{"compound": "Ta4TiVN6", "space_group": "P-6, no. 174", "method": "HSE06", "unit-cell volume [Å³]": 128.5, "number of atoms in the cell": 12, "volume per atom [Å³]": 10.71}
{"compound": "YRe2GeC", "space_group": "Cmcm, no. 63", "method": "rev-vdW-DF2", "unit-cell volume (20 atoms) [Å³]": 322.2}
{"compound": "Cs2Ag3BH4", "space_group": "R3m, no. 160", "method": "r2SCAN+rVV10", "unit-cell volume (hexagonal axes, 30 atoms) [Å³]": 691.8}
{"compound": "Sr2ZrHfO6", "space_group": "Amm2", "method": "AM05", "unit-cell volume [Å³]": 280.0, "number of formula units Z": 2}
{"compound": "MoPt3Zn2", "space_group": "P4/mmm, no. 123", "method": "HSEsol", "unit-cell volume [Å³]": 84.88, "number of formula units Z": 1}
{"compound": "V7Cu", "space_group": "I4/mmm", "method": "r2SCAN+rVV10", "unit-cell volume [Å³]": 207.0, "number of formula units Z": 2, "volume per atom [Å³]": 12.94}
{"compound": "TiNi (titanium nickelide)", "space_group": "P4/mmm, no. 123", "method": "PBE", "unit-cell volume [Å³]": 27.32, "number of formula units Z": 1}
{"compound": "TlPbRu2O7", "space_group": "Imma, no. 74", "method": "r²SCAN", "unit-cell volume [Å³]": 546.0, "number of formula units Z": 4}